At the r2SCAN+DMFT at 600 K with no U on the anions and a fixed double counting level, tetragonal RbBaMn4As4 [P4/mmm, #123] shows a light transmittance τv (metal film, thickness 10 nm, DMFT) of 48 %, a PM-phase bandgap Eg in the DMFT calculation of optical spectra of 0.0 eV, an optical spectral weight ratio SW_DMFT/SW_band (0.5 eV cutoff) of 42 %, a DMFT absorption coefficient at 5000 nm of 11.2 per μm, a DMFT-calculated reflectivity R at λ = 5000 nm of 64 % and a flat-surface solar absorptivity calculated by DMFT of 62.6 %.